r2SCAN gives NaGdS2 (R-3m) a density of 4.38 g/cm³, an energy above competing phases of -134 meV/atom and a cohesive energy of 4.85 eV/atom. r2SCAN gives trigonal BaSnTeO6 (P312) (temperature: 300) a lattice thermal conductivity along c at 300 K by the Boltzmann equation in r2SCAN of 3.79 W/(m K). r2SCAN predicts that electron self-trapping in sillenite-type bismuth silicon oxide (remark: no self-trapped carrier was found) has a trapping energy of 0.00 eV. r2SCAN+U gives VO2 (P-1) (at 600 K) a lattice thermal conductivity of 2.6 W/(m K), an isotopically pure lattice thermal conductivity of 2.6 W/(m K), a lattice thermal conductivity in 100 nm grains of 2.4 W/(m K), a lattice thermal diffusivity of 0.76 mm²/s, an isochoric heat capacity of 3.39 MJ/(m³ K) and a heat capacity weighted anharmonic linewidth percent of frequency of 7.0. r2SCAN+rVV10 predicts that Bi8S3 (R-3m) has a bulk modulus of 37 GPa. r2SCAN predicts that monoclinic Na3GeTe3 (P2_1/c) has a volume of 32.0 Å³/atom. HSE06+D3 predicts that orthorhombic La2S2BrI (Pmm2) (remark: doubtful: two programs disagree under rVV10) has a lattice constant c of 8.997 Å. r2SCAN gives tetragonal Fe3B2 (P4/mbm) a shear modulus of 159 GPa and a Young's modulus of 389 GPa. r2SCAN+rVV10 shifted to the HSE06 gap gives CaGe2Br6 (C2/m) an onset of direct absorption at 1 per μm of 3.43 eV, a theoretical onset above band gap of 0.13 eV, an onset of direct absorption at 10 per μm of 3.98 eV, a direct absorption at 589 nm of 0.00 per μm and an efficiency of an ideal solar cell 0.5 μm thick by direct absorption of 1.4 %. r2SCAN gives hexagonal NaSb3F10 (P6_3) (remark: signs depend on the cell's orientation) a piezoelectric stress coefficient (e14) of 0.04 C/m², a piezoelectric stress coefficient (e15) of -0.25 C/m², a piezoelectric stress coefficient (e31) of -0.10 C/m² and a piezoelectric stress coefficient (e33) of -0.65 C/m². r2SCAN+rVV10 gives amorphous C–H (94 at.% C and 6 at.% H, density 2.896 g/cm³) (remark: a learned potential made the glass) a Young's modulus of 598.275 GPa, a mean coordination of 3.602, a mean bond length of 1.513 Å, a formation energy of 0.573 eV/atom and a pressure of 6.420 GPa. HSE06 gives Ti on Nb's site in Mg3Nb2O8 (Cmce) a transition level above valence band (0/-1) of 1.33 eV and a transition level below conduction band (0/-1) of 4.78 eV.